r²SCAN+rVV10 run on Sr₂HfSe₄ (space group Pbam) finished: me* = 0.58 m0